Calculations on Ti6Mo2Cu3Ni (I4mm) with DFT (PBEsol) yield a unit cell volume (24 atoms) of 343.5 Å³.

With DFT-LDA, we obtain for In2GaNaI6 (R-3, #148) a unit cell volume (hexagonal axes) of 1052 Å³, a number of formula units Z of 3 and a volume per atom of 35.06 Å³.